First-principles data

Formula  Symmetry  System  Functional  Remark  Result
Sn4CuPt3La2  P-4m2  -  r²SCAN  -  computed band-gap energy (incl. SOC) 0.00 eV
CmBr3  Cmcm  -  r2SCAN+rVV10  -  largest sphere-integrated spin magnetisation 6.77 Bohr magnetons
Y3N2F2  R-3m  -  r2SCAN+D4  -  rigidity modulus 81 GPa; Young's modulus E 200 GPa
Sn2Hf2Te3S5  P1  -  r²SCAN  doubtful: it includes the strain energy of another functional's geometry  ΔH_f -0.89 eV atom⁻¹
10H-SiC  P3m1  600 K  r²SCAN  -  κ_L along a 140 W m⁻¹ K⁻¹; lattice contribution to the b-axis thermal conductivity 140 W m⁻¹ K⁻¹; lattice thermal conductivity along [001] 97 W m⁻¹ K⁻¹
MoPt2  I4/mmm  -  r²SCAN  -  Fermi-level DOS including spin-orbit effects 0.64 per eV per atom
YbBO3H  P2_1/c  -  r²SCAN  -  interband contribution to ε_2 at 0.5 eV 2.1; interband contribution to ε_2 at 0.75 eV 0.98; interband contribution to ε_2 at 1 eV 0.57; interband contribution to ε_2 at 1.25 eV 0.48; interband contribution to ε_2 at 1.5 eV 1.6; interband contribution to ε_2 at 2 eV 2.0
wurtzite-stannite HgCu2GeS4  Pmn2_1  Ge antisite on the Cu site (GeCu)  r2SCAN with HSE06 band edges  further charges may be stable  zero-phonon line for electron capture in charge state +3 0.91 eV; Franck–Condon shift for electron capture at charge +3 0.57 eV; mean phonon energy ħω for electron capture at q = +3 31 meV; lower bound on the Huang–Rhys factor S for electron capture in charge state +3 18.8; classical barrier for nonradiative electron capture in the +3 charge state 0.05 eV
Pd3MnFe4  P4/mmm  -  PET-OMat-S (machine-learned potential)  without LO-TO splitting  highest Γ-point phonon frequency 265 cm-1
AlLiTe2O8  C2/m  lattice parameters set to LiAlSe2O8 values  r2SCANh  -  computed band-gap energy 2.85 eV
ordered RhSn0.75Ge0.25  Pm  -  r²SCAN  -  450 nm reflectance 47 %; 550 nm reflectance 54 %; 633 nm reflectance 56 %; 650 nm reflectance 57 %
wurtzite CdS  -  applied [0001]–[1-100] shear of +1.5%  Stillinger-Weber (force field)  -  E_strained − E_unstrained 0.681 meV per atom; τ 0.591 GPa
Zr4Mo4Al3Ga  Amm2  -  r²SCAN  -  DOS within ~0.4 eV of E_F 0.503 states/eV per atom
Sr7GeN6  Pbcn  Ge self-interstitial (Ge_i)  r2SCAN with HSE06 band edges  -  unpaired electron number in the q = +4 state 0.00; unpaired electron number in the q = +2 state 0.00; unpaired electron number in the q = +1 state 1; unpaired electron number in the q = 0 state 0.00; unpaired electron number in the q = -1 state 1; unpaired electron number in the q = -2 state 0.00
Zn2Au2YCa  C2/m  -  HSEsol  -  V/N 21.2 Å³ per atom
CdTl3Cs3Br8  R-3m  -  r2SCAN+rVV10  -  cadmium electric field gradient (V_zz) -0.50 ×10²¹ V/m²; asymmetry parameter η of the Cd EFG tensor 0.00
HoCuS2  Pnma  Cu on Ho's site, in the growth that favours it most  r2SCAN with HSE06 band edges  further charges may be stable  defect formation energy E^f for a mid-gap Fermi level 0.15 eV
BiIn4  Cmce  -  r2SCAN+rVV10  -  Bi 6p electron count per atom (filled states) 3.1; Bi 6p-band center vs. E_F (occupied states) -2.84 eV
Pt2BaAsSb  P2_1/m  (010) surface, 4.6 Å slab  MVS  -  work function φ 3.39 eV
vlodavetsite (Ca2Al(SO4)2ClF2·4H2O)  -  -  r²SCAN  -  Pugh's ratio B/G 1.87; longitudinal acoustic velocity 5.78 km s⁻¹; v_t 3.23 km s⁻¹; Debye velocity 3.59 km s⁻¹; θ_D 479 K; minimal lattice thermal conductivity (k_min) 1.4 W m⁻¹ K⁻¹
2H-WTe2  P6_3/mmc  external pressure of 3 GPa  LDA  -  threshold energy for strong absorption (10 per micrometer) 1.379 eV; reflectance at 589 nm 47.73 %; RI at 589 nm 4.923; k (589 nm) 1.610; RI at 193 nm 1.640; k (193 nm) 2.193
Cs2CrH4F10  P21/c  (011) surface, ending in HF (out of CsH2F) over HF2, CsH (out of CsH2F) and F  r2SCAN+U  -  on-site magnetic moment μ of the outermost Cr atoms 1.61 Bohr magnetons
BaPbC2O6  C2/c  -  r²SCAN  -  computed band-gap energy 4.81 eV
HfTlCsF6  P312  -  r²SCAN  -  Cs 5p electron count per atom (filled states) 6.0; occupied Cs 5p band center relative to the valence band maximum -5.27 eV; Tl 6s electron count per atom (filled states) 1.9; occupied Tl 6s band center relative to the valence band maximum -1.44 eV; Tl 6p electron count per atom (filled states) 0.3; occupied Tl 6p band center relative to the valence band maximum -2.69 eV
GaCd2AgO4  I-42m  -  r2SCAN + SOC  The undoped crystal's own electrons and holes change the coefficient by 10 μV/K or more up to 10²⁰ per cm³ at 300 K, up to 10²¹ at 600 K and up to 10²¹ at 900 K, and the second set's often at heavier doping and lower temperature too. Those values, of which some even have their sign reversed, hang on the overlap, and on giving electrons and holes the same relaxation time. r2SCAN can close a real gap. HSE06 gives these bands a gap of 1.07 eV  S (undoped, 300 K) -50 μV/K; S (undoped, 600 K) -57 μV/K; S (undoped, 900 K) -65 μV/K
AlLiAs2O7  C2  -  r²SCAN  signs depend on the cell's orientation  electronic contribution to the Pockels coefficient r61 -0.49 pm/V; electronic contribution to the Pockels coefficient r63 0.24 pm/V; electronic contribution to the Pockels coefficient r32 -0.51 pm/V; electronic contribution to the Pockels coefficient r41 0.24 pm/V; electronic contribution to the Pockels coefficient r12 -0.47 pm/V; electronic contribution to the Pockels coefficient r43 -0.51 pm/V
Cu3Ni  C2/m  neutral interstitial O (O_i), 32-atom supercell, Ni-rich conditions  LDA  doubtful: it includes the strain energy of another functional's geometry  energy of formation -0.39 eV
KBeH3  P21/c  -  r²SCAN  -  electron effective mass m_e* along the b direction 0.45 m_e; electron effective mass at 21° from the a axis 2.5 m_e; effective mass of electrons at an angle of 14° to [101] 3.1 m_e
Al5C3N  P63mc  at 600 K  r²SCAN  -  phonon frequency below which 50% of the heat is carried 164 cm-1; phonon frequency below which 90% of the heat is carried 381 cm-1
LaIrPF  P4/nmm  193Ir Mössbauer spectrum  r²SCAN  -  δ(Ir) relative to metallic Ir -0.47 mm/s
YTiP  P4/nmm  -  r2SCAN+rVV10  -  bulk elastic modulus 109 GPa
KNH2SO3  Pbcm  (011) surface, ending in H over N, H (out of HO), O (out of HO), O, S, O and 2 K, from the bulk band edges  r²SCAN  -  surface EA 0.33 eV